Computed values

Gd3InO6 (space group Cmc21, No. 36), T/K = 300 / DFT (r2SCAN) / intragrain lattice thermal conductivity along a for a grain size of 100 nm 2.4 W m-1 K-1 / grain-interior phonon thermal conductivity parallel to b at 100 nm grain size 2.4 W m-1 K-1 / lattice thermal conductivity along the c axis within a single 100 nm grain 3.3 W m-1 K-1
Ga2Se2S (space group Imm2, No. 44), T/K = 600 / r²SCAN+rVV10 / intragrain lattice thermal conductivity along a for a grain size of 100 nm 5.2 W m-1 K-1 / grain-interior phonon thermal conductivity parallel to b at 100 nm grain size 2.3 W m-1 K-1 / lattice thermal conductivity along the c axis within a single 100 nm grain 2.1 W m-1 K-1
DyP5 (space group P21/m), at 300 K / DFT (r2SCAN) / intragrain lattice thermal conductivity along a for a grain size of 100 nm 3.2 W m-1 K-1 / grain-interior phonon thermal conductivity parallel to b at 100 nm grain size 5.2 W m-1 K-1 / lattice thermal conductivity along the c axis within a single 100 nm grain 4.0 W m-1 K-1
BaSrTi2N4 (space group P4mm, No. 99), T/K = 600 / DFT (r2SCAN) / intragrain lattice thermal conductivity along a for a grain size of 100 nm 3.7 W m-1 K-1 / grain-interior phonon thermal conductivity parallel to b at 100 nm grain size 3.7 W m-1 K-1 / lattice thermal conductivity along the c axis within a single 100 nm grain 2.0 W m-1 K-1